CaHfBr6 (P-31m); r2SCAN+rVV10; energy separation between the two highest valence bands 0.31 eV
VO(PO<sub>4</sub>) (C2/c); r²SCAN; energy separation between the two highest valence bands 0.18 eV
PbBi<sub>2</sub>Nb<sub>2</sub>O<sub>9</sub> (I4/mmm); r²SCAN; energy separation between the two highest valence bands 0.66 eV
RaDyAgS<sub>3</sub> (C2/m); r2SCAN+rVV10; energy separation between the two highest valence bands 0.43 eV